First-principles data

At the Boltzmann equation in r2SCAN, with Rb's mass set to 23 level, ScRbS₂ (R3̄m) (temperature: 300, mass of: Rb, mass: 23.0) shows a share of the lattice thermal conductivity that is tunnelling between modes at 300 K by the Boltzmann equation in r2SCAN, with one element's mass changed of 2 %, a share of the heat-carrying phonons' scattering that is by four-phonon collisions at 300 K by the Boltzmann equation in r2SCAN, with one element's mass changed of 11 % and a free path beyond which half of the heat is carried at 300 K by the Boltzmann equation in r2SCAN, with one element's mass changed of 13.3 nm.
According to Boltzmann equation in r2SCAN, with Nd's mass set to 300, pyrochlore Nd₂Pb₂O₇ (temperature: 300, mass of: Nd, mass: 300.0) has a share of the lattice thermal conductivity that is tunnelling between modes at 300 K by the Boltzmann equation in r2SCAN, with one element's mass changed of 8 %, a share of the heat-carrying phonons' scattering that is by four-phonon collisions at 300 K by the Boltzmann equation in r2SCAN, with one element's mass changed of 6 % and a free path beyond which half of the heat is carried at 300 K by the Boltzmann equation in r2SCAN, with one element's mass changed of 150.7 nm.